First-principles data

DFT-r2SCAN gives Y3Cu2In4 in C2/m, No. 12 a real part of the dielectric function at 633 nm of -1.3 and an optical dielectric constant (imaginary part, 633 nm) of 14.
DFT-r2SCAN gives BaZnSn2 in Cmcm, No. 63 a real part of the dielectric function at 633 nm of 3.2 and an optical dielectric constant (imaginary part, 633 nm) of 17.
DFT-r2SCAN predicts that Hf2NbCu in P4/mmm, No. 123 has a real part of the dielectric function at 633 nm of -3.3 and an optical dielectric constant (imaginary part, 633 nm) of 16.
DFT-r2SCAN predicts that MgPd2In in P4/mmm, No. 123 has a real part of the dielectric function at 633 nm of -8.1 and an optical dielectric constant (imaginary part, 633 nm) of 4.1.
DFT-r2SCAN predicts that Sc5MgAg4 in P4/mmm, No. 123 has a real part of the dielectric function at 633 nm of -3.1 and an optical dielectric constant (imaginary part, 633 nm) of 8.8.
DFT-r2SCAN gives Sc2HfZr6 in C2/m, No. 12 a real part of the dielectric function at 633 nm of -2.5 and an optical dielectric constant (imaginary part, 633 nm) of 25.
DFT-r2SCAN gives HfPdAl2 in P4/mmm a real part of the dielectric function at 633 nm of -3.2 and an optical dielectric constant (imaginary part, 633 nm) of 18.
DFT-r2SCAN predicts that Ba5Pd2Au in I4/mcm, No. 140 has a real part of the dielectric function at 633 nm of -6.6 and an optical dielectric constant (imaginary part, 633 nm) of 12.
DFT-r2SCAN gives Ta5Nb4Rh in P4/mmm a real part of the dielectric function at 633 nm of -10 and an optical dielectric constant (imaginary part, 633 nm) of 18.
DFT-r2SCAN gives Ba2Pd2Zn in Immm, No. 71 a real part of the dielectric function at 633 nm of -0.88 and an optical dielectric constant (imaginary part, 633 nm) of 11.
r2SCAN+rVV10 predicts that Rb2Pd2Hg in R-3m, No. 166 has a real part of the dielectric function at 633 nm of -2.0 and an optical dielectric constant (imaginary part, 633 nm) of 3.7.
DFT-r2SCAN predicts that ZnInGaSn in F-43m, No. 216 has a real part of the dielectric function at 633 nm of -52 and an optical dielectric constant (imaginary part, 633 nm) of 15.
DFT-r2SCAN gives Ca2MgPd4Sb3 in P-4m2, No. 115 a real part of the dielectric function at 633 nm of -5.0 and an optical dielectric constant (imaginary part, 633 nm) of 8.3.
DFT-r2SCAN predicts that Zr3Nb2Ga3 in P63/mcm has a real part of the dielectric function at 633 nm of 2.8 and an optical dielectric constant (imaginary part, 633 nm) of 26.
DFT-r2SCAN gives Ba2ZnOsO6 in Fm-3m, No. 225 a real part of the dielectric function at 633 nm of 6.3 and an optical dielectric constant (imaginary part, 633 nm) of 0.29.
DFT-r2SCAN predicts that GaSb2O6 in P42/mnm, No. 136 has a real part of the dielectric function at 633 nm of 1.9 and an optical dielectric constant (imaginary part, 633 nm) of 0.53.
DFT-r2SCAN predicts that Cu2AuSn in Ama2, No. 40 has a real part of the dielectric function at 633 nm of -12 and an optical dielectric constant (imaginary part, 633 nm) of 20.
DFT-r2SCAN predicts that BaY2In3 in P4/mmm, No. 123 has a real part of the dielectric function at 633 nm of -2.2 and an optical dielectric constant (imaginary part, 633 nm) of 20.
DFT-r2SCAN gives CaMg2Al9 in R-3m, No. 166 a real part of the dielectric function at 633 nm of -26 and an optical dielectric constant (imaginary part, 633 nm) of 27.
DFT-r2SCAN gives La3PtAu2 in Immm, No. 71 a real part of the dielectric function at 633 nm of -22 and an optical dielectric constant (imaginary part, 633 nm) of 12.
DFT-r2SCAN predicts that Sr2Ag in I4/mcm, No. 140 has a real part of the dielectric function at 633 nm of -7.4 and an optical dielectric constant (imaginary part, 633 nm) of 5.7.
r2SCAN+rVV10 gives Sn4SbAsSe2 in P2/m a real part of the dielectric function at 633 nm of -18 and an optical dielectric constant (imaginary part, 633 nm) of 40.
DFT-r2SCAN gives LaYAgAu in F-43m a real part of the dielectric function at 633 nm of -3.7 and an optical dielectric constant (imaginary part, 633 nm) of 8.3.
DFT-r2SCAN gives Y2CuGaGe2 in Pmm2, No. 25 a real part of the dielectric function at 633 nm of 2.1 and an optical dielectric constant (imaginary part, 633 nm) of 20.
DFT-r2SCAN predicts that NaRhBi in P4/nmm, No. 129 has a real part of the dielectric function at 633 nm of 1.5 and an optical dielectric constant (imaginary part, 633 nm) of 14.
DFT-r2SCAN predicts that V4WMo in F-43m, No. 216 has a real part of the dielectric function at 633 nm of 13 and an optical dielectric constant (imaginary part, 633 nm) of 44.
DFT-r2SCAN predicts that Zr4Ni3Rh in Pmm2, No. 25 has a real part of the dielectric function at 633 nm of -1.2 and an optical dielectric constant (imaginary part, 633 nm) of 22.
DFT-r2SCAN gives HfRh4Zn3 in R-3m, No. 166 a real part of the dielectric function at 633 nm of 3.1 and an optical dielectric constant (imaginary part, 633 nm) of 21.
DFT-r2SCAN predicts that VRh2Ir8 in C2/m, No. 12 has a real part of the dielectric function at 633 nm of -24 and an optical dielectric constant (imaginary part, 633 nm) of 41.
DFT-r2SCAN predicts that Y2AlSn in P21/m, No. 11 has a real part of the dielectric function at 633 nm of 5.8 and an optical dielectric constant (imaginary part, 633 nm) of 13.
DFT-r2SCAN gives BaIrZn3 in P4/nmm, No. 129 a real part of the dielectric function at 633 nm of 6.5 and an optical dielectric constant (imaginary part, 633 nm) of 3.9.
DFT-r2SCAN gives Sc3Ni4Ge2Si2 in Immm, No. 71 a real part of the dielectric function at 633 nm of 4.1 and an optical dielectric constant (imaginary part, 633 nm) of 21.